1. ReGeAs (C2/m): r2SCAN net magnetic moment 0.0 μB per atom
2. RbWF7 (R3): r2SCAN theoretical least direct gap 4.89 eV
3. Li2HgPd2O4 (C2/m): PBE density 6.83 g/cm³, energy above competing phases 66 meV/atom, cohesive energy 3.49 eV/atom
4. RbWSbO6 (Ima2): HSE06 theoretical band gap 4.4 eV
5. MnO2 (P2/m), element: Mn: PBEsol+U+V mean U by linear response 7.69 eV, mean V to the ligands by linear response 1.31 eV, d share of the valence-band top by PBEsol+U+V 5 %
6. PbMnO3 (Fd-3m): r2SCAN net magnetic moment 0.5 μB per atom
7. KNaTi2O5 (Cmme): r2SCAN theoretical band gap 3.5 eV
8. Cs2NaBiCl6 (P-3m1): r²SCAN+rVV10 density 3.79 g/cm³, energy above competing phases 28 meV/atom, cohesive energy 3.22 eV/atom
9. La2Fe2S5 (P2_1): PBE formation energy -1.3 eV per atom
10. α-GaGeTe: HSE06 theoretical least direct gap 0.89 eV
11. Fe2PtNi (Pmmm), (110) surface, 8.5 Å film: WC (remark: doubtful: it includes the strain energy of another functional's geometry) surface energy 2.4 J/m²
12. NaEuCl4 (P-1): time-dependent LDA main peak of electron energy loss by TDDFT 19.4 eV
13. InBr (Fm-3m): r2SCAN mean electron effective mass 0.29 electron masses
14. tetragonal spinel CdMn2O4, double counting: following, kelvin: 600: PBEsol+DMFT at 600 K, paramagnetic gap of the paramagnet by DMFT 1.9 eV, paramagnet's largest lasting local moment along one axis by DMFT 3.9 μB, largest instantaneous local moment along one axis by DMFT 3.99 μB
15. Na4TeO5 (P-1), ion: Na, by: vacancy, directions: 1: a learned potential (on structures that it relaxed and DFT didn't) migration barrier for Na by vacancies along the easiest path, by a learned potential 0.73 eV
16. KNiCoTe2 (I-4m2): r²SCAN+rVV10 formation energy -0.4 eV per atom
17. SrPd5Si3 (Cmcm): LDA density 7.83 g/cm³, states at Fermi level 0.37 per eV per atom
18. Ba3PbNd8Pd4O20 (I4/m), no spin: r2SCAN formation energy -2.8 eV per atom
19. KScO2 (R-3m): PBEsol shear modulus (Hill average) 67.49 GPa, Young's modulus (Hill average) 167.3 GPa, elastic constant C11 230.8 GPa, elastic constant C12 64.29 GPa, elastic constant C13 42.60 GPa
20. V6RuSi (Pm-3): r2SCAN volume 13 Å³ per atom
21. SrAuSi (P63/mmc): r2SCAN density 7.06 g/cm³, cohesive energy 4.00 eV/atom, states at Fermi level 0.57 per eV per atom
22. Ti2WRu3 (P4/mmm): PBEsol density 11.32 g/cm³, mean distance to the nearest neighbour 2.622 Å, lattice constant a 2.990 Å, lattice constant c 9.560 Å, mean distance from the W site to its 14 nearest neighbours 2.877 Å
23. TlBiO2 (Pmc2_1): r²SCAN+rVV10 density 9.41 g/cm³, energy above competing phases 79 meV/atom, cohesive energy 3.68 eV/atom
24. Na2PtH2 (I4/mmm): r2SCAN volume 14 Å³ per atom
25. Al2AsP (R-3m): r2SCAN resistivity times mean free path, ρλ (mean over directions) 16.41 10⁻¹⁶ Ω m², resistivity times mean free path, ρλ (in the basal plane) 15.19 10⁻¹⁶ Ω m², resistivity times mean free path, ρλ (along c) 19.56 10⁻¹⁶ Ω m², Poisson's ratio (Hill average) 0.262, longitudinal speed of sound in a polycrystal 6.703 km/s, transverse speed of sound in a polycrystal 3.807 km/s
26. InAlN2 (R3m): PBE theoretical band gap 0.8 eV [experiment: Al0.5In0.5N (alloy, wurtzite, P63mc): optical gap = 2.56 eV (film, sputtered on sapphire, degenerate n-type 10^20-10^21 cm-3, Burstein-Moss shifted)]
27. Be2SiO4 (Cmmm): r2SCAN bulk modulus 199 GPa [experiment: Be2SiO4 (phenacite, R-3): bulk modulus = 212.8 GPa (single crystal, 298 K, adiabatic)]
28. SnGe3 (P-4m2), +2% biaxial strain in the (100) plane: PET-OMAD-S (machine-learned potential) energy relative to the unstrained cell 6.628 meV/atom, mean in-plane stress, positive in tension 2.061 GPa
29. LiPt (Pm-3m), (100) surface: r²SCAN+rVV10 surface energy 1.7 J/m²
30. CsTaF6 (R-3), gap: own, wavelength: 589, thickness: 500: r2SCAN birefringence at 589 nm 0.014, Abbe number 52.5
31. Ni2PdSi (I4/mcm): PBE density 8.56 g/cm³, energy above competing phases 71 meV/atom, cohesive energy 4.88 eV/atom, states at Fermi level 0.28 per eV per atom
32. BaSr3As2 (P-3m1): r²SCAN, with faces that a learned potential relaxed and DFT didn't formation energy of a 5 nm particle, from slabs that a learned potential relaxed and DFT didn't -0.899 eV per atom